Simulation summary

We ran r²SCAN on Fe2Co [C2/m] and found that its conventional cell volume is 69.07 Å³, its number of atoms in the cell is 6 and its volume per atom is 11.51 Å³.
When ZnTi3N2 [P-3m1] is calculated with r²SCAN, the conventional cell volume (6 atoms) is 70.74 Å³.
When In2BiSbS2 [Cm] is calculated with SevenNet-0+D3(BJ) (machine-learned potential), the conventional cell volume is 328.1 Å³, the number of formula units Z is 2 and the volume per atom is 27.34 Å³.
We ran vdW-DF-cx on AsSe$_{2}$ [#5] and found that its conventional cell volume (Z = 8) is 577.9 Å³.
When tavorite LiFePO$_{4}$F is calculated with r2SCAN+U, the conventional cell volume is 173.9 Å³, the number of formula units Z is 2 and the volume per atom is 10.87 Å³.
We ran BEEF-vdW on TaNbMo6 [P4/mmm] and found that its conventional cell volume is 131.0 Å³, its number of formula units Z is 1 and its volume per atom is 16.38 Å³.
When Pb$_{3}$Zn$_{4}$SiAs$_{8}$ [#5] is calculated with GGA-PBEsol, the conventional cell volume is 798.5 Å³ and the number of atoms in the cell is 32.
We ran r²SCAN on AlAuHf [#187] and found that its conventional cell volume (Z = 1) is 53.63 Å³.
When Bi$_{3}$Ca$_{3}$K$_{2}$ [#193] is calculated with GGA-PBE, the conventional cell volume is 588.2 Å³ and the number of formula units Z is 2.
We ran LDA on wurtzite InN [P63mc] and found that its conventional cell volume (Z = 2) is 59.93 Å³ and its volume per atom is 14.98 Å³.
We ran rev-vdW-DF2 on alpha-GeSe [Pnma] and found that its conventional cell volume is 189.2 Å³ and its number of atoms in the cell is 8.
We ran r²SCAN on Re2MnCuSi5 [Imm2] and found that its conventional cell volume (18 atoms) is 221.0 Å³.
We ran PET-OMAD-S (machine-learned potential) on Ga4NAs2Sb [Pmm2] and found that its conventional cell volume (8 atoms) is 164.3 Å³.
When HgCs$_{2}$Se$_{2}$ [#55] is calculated with optB88-vdW, the conventional cell volume is 406.1 Å³ and the number of formula units Z is 2.
When Sn$_{2}$CaSe$_{3}$ [#164] is calculated with rSCAN, the conventional cell volume is 164.1 Å³, the number of formula units Z is 1 and the volume per atom is 27.34 Å³.
We ran r²SCAN on MoVC [#29] and found that its conventional cell volume (Z = 4) is 139.0 Å³.
When NpEuBa$_{2}$O$_{6}$ [#2] is calculated with r2SCAN+U, the conventional cell volume is 338.4 Å³ and the number of atoms in the cell is 20.
When tetragonal strontium cobalt tungstate is calculated with r²SCAN, the conventional cell volume is 248.2 Å³ and the number of atoms in the cell is 20.
We ran LDA on AgAlGeS4 [I-4] and found that its conventional cell volume (14 atoms) is 287.2 Å³ and its volume per atom is 20.52 Å³.
We ran GGA-PBEsol on face-centered cubic elemental ruthenium and found that its conventional cell volume is 53.48 Å³ and its number of atoms in the cell is 4.
We ran GGA-PBE on AlNbN [#157] and found that its conventional cell volume is 112.0 Å³ and its number of formula units Z is 3.
When Pd$_{2}$Ca$_{7}$Sr [#225] is calculated with r²SCAN, the conventional cell volume (40 atoms) is 1494 Å³.
When Ca3Y3P3Te2S [Cm] is calculated with GGA-PBEsol, the conventional cell volume (24 atoms) is 602.4 Å³ and the volume per atom is 25.10 Å³.
When BiSc$_{2}$Se [#187] is calculated with r2SCAN+rVV10, the conventional cell volume is 95.44 Å³, the number of atoms in the cell is 4 and the volume per atom is 23.86 Å³.